[r²SCAN+rVV10] amorphous Si23.8Ca18.7O39.6N17.8 (remark: a learned potential made the glass; this method failed its lab check; its conductivities tend to be low): Allen-Feldman thermal conductivity at 600 K = 1.06 W/m-K